Calculated properties

| Formula | Symmetry | System | Method | Result |
|---|---|---|---|---|
| C9H12LiNO3 | P-1 | - | r2SCAN+rVV10 | E above hull 161 meV/atom; cohesive energy E$_c$ 4.72 eV/atom; crystallographic density D$_x$ 1.41 g cm⁻³ |
| Ba3ZrRuO7 | I4mm | (101) surface, ending in Ba over O, Ba and O and, on the other side, ending in O over Ba, O and ZrO | DFT (r2SCAN) | mean surface excess energy per unit area 1.05 J/m²; azimuthally averaged mean surface stress (tensile > 0) 1.9 N/m |
| tetradymite-type Sb$_2$Te$_2$Se | R-3m | calculated at 300 K | r2SCAN+rVV10 | κ$_{lat}$ (a axis) 2.5 W/m-K; κ$_L$,b 2.5 W/m-K; κ$_L$,c 0.66 W/m-K |
| CoCuAl$_2$ | Pmc2$_1$ | - | DFT (PBEsol) | frequency of the lowest Γ-point optical mode (negative values denote imaginary frequencies) 61.91 cm⁻¹; e-ph coupling constant 0.345; mean free path of electrons at 300 K 8.669 nm |
| CoPtF$_6$ | P-31c | - | r2SCAN+U | bulk modulus B$_0$ 60 GPa |
| Li$_4$Sm$_3$YSe$_8$ | R-3m | - | DFT (r2SCAN) | E above hull 1 meV/atom; crystallographic density D$_x$ 5.19 g cm⁻³ |
| TiTaNbRh | F-43m | - | MACE-MPA-0 (machine-learned potential) | average volume per atom 16.5 Å3/atom |
| α-GaTe | - | - | r2SCAN+rVV10 | relative change in cell parameter a (%) for a relative volume change of 1% 0.61; relative change in lattice constant b (%) for a volume expansion of 1% 0.11; Δc/c (%) per 1% ΔV/V 0.45 |
| Cs$_2$BiSb | P2$_1$ | temperature: 300 | r2SCAN+rVV10 | lattice thermal conductivity κ$_L$ in the c direction at 300 K from the phonon BTE with the r2SCAN functional 0.20 W/m-K |
| Na$_9$O$_2$Br$_3$ | P-3m1 | - | hybrid DFT (HSE06) | calculated minimum direct energy gap 1.53 eV; calculated band gap with SOC 0.98 eV |
| Ba$_4$PdTi$_2$O$_{10}$ | Cmce | - | DFT (r2SCAN) | average volume per atom 14.9 Å3/atom |
| PbAuF$_4$ | P-1 | - | hybrid DFT (HSE06) | calculated minimum direct energy gap 2.51 eV; calculated band gap with SOC 2.56 eV; calculated E$_g$^dir (with SOC) 2.56 eV |
| ordered In$_{0.75}$Ga$_{0.25}$P | P-43m | - | DFT (r2SCAN) | isotropic average of the static dielectric tensor 12.6; average polar optical phonon energy ħω_po 43 meV; mean energy of the phonon modes ⟨E$_{ph}$⟩ 27 meV |
| PbHgS2 | P3m1 | - | HSE12 | calculated direct band gap 1.544 eV |
| ordered Mg$_{0.75}$Zn$_{0.25}$O | Pm-3m | N$_\text{O}$, 3d site at (0.5, 0, 0) | r2SCAN with HSE06 band edges | spectral width of the emission at T = 300 K (e⁻ capture, initial q = 0) 0.62 eV |
| PdIn$_6$Ge$_2$ | P-62m | - | DFT (r2SCAN) | Pd 4d electron count per atom (filled states) 9.3; E$_F$-referenced center of mass of the occupied Pd 4d partial DOS -3.55 eV; In 5s electron count per atom (filled states) 1.2; E$_F$-referenced center of mass of the occupied In 5s partial DOS -4.80 eV; In 5p electron count per atom (filled states) 1.7; E$_F$-referenced center of mass of the occupied In 5p partial DOS -4.05 eV |
| EuAu$_2$Ge$_2$ | I4/mmm | - | DFT (r2SCAN) | bulk modulus B$_0$ 84 GPa |
| CsCl-type NdHg(100)/orthorhombic BaTiO$_3$(010) | - | - | r2SCAN+rVV10 | shortest film–substrate distance 2.33 angstrom; interfacial dipole -0.471 eV |
| La2Br5 | P21/m | - | r2SCAN+rVV10 | pressure coefficient of the band gap dE_g/dP -27.8 meV/GPa; calculated change in band gap per unit volumetric strain 0.79 eV; calculated volume deformation potential of the minimum direct band gap 0.05 eV; relative change in magnetic moment per unit volumetric strain, (dM/M)/(dV/V) 0.08; bulk modulus of elasticity 28.2 GPa |
| Sr8P5 | C2/m | - | r2SCAN+rVV10 | ħω_p 0.90 eV; root-mean-square Fermi velocity 2.85 ×10⁵ m/s; ρ$_{0λ}$ product 189 ×10⁻¹⁶ Ω m²; smallest intraband plasma frequency 0.75 eV; maximum plasma energy ħω_p 1.04 eV; product of resistivity and electron mean free path along the most favourable axis 144 ×10⁻¹⁶ Ω m² |
| Cr$_3$Si/Si(110), with Ge segregation | - | - | DFT (r2SCAN) | interfacial energy 1.78 J/m² |
| TlFe$_3$F$_9$ | Amm2 | - | r2SCAN+U | E above hull 6 meV/atom; crystallographic density D$_x$ 4.64 g cm⁻³; spin-orbit-corrected formation energy per atom -2.507 eV/atom |
| tetragonal AgInS$_2$ | - | - | vdW-DF-cx | formation energy per atom -0.41 eV/atom |
| TlCd$_2$InCl$_6$ | C2/c | - | r2SCAN+rVV10 | electric field gradient (EFG) V$_{zz}$ at thallium nuclei 4.40 ×10²¹ V/m²; EFG asymmetry parameter η at the Tl site 0.10; electric field gradient (EFG) V$_{zz}$ at cadmium nuclei -8.64 ×10²¹ V/m²; EFG asymmetry parameter η at the Cd site 0.76; electric field gradient (EFG) V$_{zz}$ at indium nuclei -1.95 ×10²¹ V/m²; EFG asymmetry parameter η at the In site 0.63 |
| Fe$_5$Pt$_2$PdNi$_2$ | P4/mmm | biaxial ε$_∥$ = +2.4%, (100) plane | SCAN+rVV10 | net magnetization 1.75 μ_B/atom |
| V$_4$GaSi | P4/mmm | - | DFT (r2SCAN) | R(589 nm) 53.94 %; refractive index at 589 nm 3.965; 589 nm extinction coefficient 3.127; refractive index at 193 nm 1.753; 193 nm extinction coefficient 2.061 |
| filled skutterudite LaFe$_4$As$_{12}$ | Im-3 | - | DFT (r2SCAN) | bandwidth of the spin-wave dispersion 156 meV |
| FeRu$_4$Ir$_4$ | I4/mmm | - | r2SCAN+SOC | orbital moment μ$_L$ of Fe for spins parallel to the c axis 0.089 μ_B; orbital moment μ$_L$ of Ru for spins parallel to the c axis 0.006 μ_B; orbital contribution to the Fe magnetic moment with spins oriented along the a axis 0.090 μ_B; orbital contribution to the Ru magnetic moment with spins oriented along the a axis 0.008 μ_B |
| cubic Cu$_3$Au(110)/fcc Au(110), lattice match 4 | - | - | r2SCAN+rVV10 | ideal work of separation 2.98 J/m²; shortest film–substrate distance 2.50 angstrom; work function of the film minus that of the substrate -0.675 eV |
| Ho$_2$O$_2$S | P-3m1 | temperature: 300 | hybrid DFT (HSE06) | lattice part of the thermal conductivity parallel to c at 300 K (Boltzmann transport theory, HSE06 hybrid DFT) 10.92 W/m-K |
| AgGaSn$_3$ | C2/m | - | DFT (r2SCAN) | DOS at the Fermi level (SOC included) 0.35 per eV per atom |
| Ti2O(PO4)2 | P-1 | S on O's site, site 2i at 0.13 0.78 0.98 | r2SCAN with HSE06 band edges | zero-phonon line energy E$_{ZPL}$ for capture of an electron by the defect with charge +1 3.03 eV; relaxation energy E$_{rel}$ (electron capture, initial charge +1) 1.04 eV; mean phonon energy E$_{ph}$ for capture of an electron by the +1 charge state 76 meV; lower bound on the electron–phonon coupling strength (Huang–Rhys S) for electron capture at defect charge +1 13.8; emission maximum assuming radiative electron capture by a center of charge +1 1.99 eV |